With r2SCAN + SOC, we obtain for TaCrO4 (P21/c) an orbital moments (spins along b, Cr) of -0.029 μB. Calculations on CrDy6Si2S14 (P1) with r2SCAN shifted to the HSE06 gap yield a refractive index at 589 nm (at 44° from c) of 2.56, a refractive index at 589 nm (at 19° from b) of 2.61 and a refractive index at 589 nm (at 30° from a) of 2.69. With PBEsol, we obtain for Sn2Co2Cu2AuAg (Pmmm) ((1,1) superlattice) a calculated band gap of 0.00 eV. Calculations on a N_O center in collinsite (Ca2Mg(PO4)2·2H2O) (site multiplicity 2, Wyckoff letter i, coordinates 0.07, 0.95, 0.28) with r2SCAN with HSE06 band edges yield a zero phonon line (electron capture at charge 0) of 4.42 eV, a relaxation energy (electron capture at charge 0) of 1.57 eV, a mean phonon energy (electron capture at charge 0) of 109 meV, a lower bound on the Huang Rhys factor (electron capture at charge 0) of 14.5, a classical barrier to nonradiative capture (electron capture at charge 0) of 1.29 eV and an emission peak if radiative (electron capture at charge 0) of 2.84 eV. With r2SCAN+rVV10, we obtain for K2BaO2 (P-3m1) a bulk modulus of 44 GPa. With PBEsol, we obtain for AlWNb6 (Pm-3) a density of states within about 0.2 eV of the Fermi level of 0.779 states/eV per atom, a shear modulus (Hill average) of 75.87 GPa, a Young's modulus (Hill average) of 201.2 GPa, an elastic constant C11 of 324.7 GPa, an elastic constant C12 of 126.6 GPa and an elastic constant C44 of 63.43 GPa. Calculations on the (0001) face of Al7Au3Dy (R-3c) (terminated by a half-occupied layer of Dy over 3 Al) with r2SCAN yield a surface energy of 1.64 J/m2. Calculations on AlGa3P3Sb (R3m) with PBEsol yield a bulk modulus of 72 GPa.